crystal & symmetry & theory & result \\
\hline
KNaAl$_2$O(AsO$_4$)$_2$ & #62 & HSE06 & calculated electronic band gap 5.77 eV \\
Sc$_3$Ir$_2$Ga & #123 & r²SCAN & bulk elastic modulus 134 GPa \\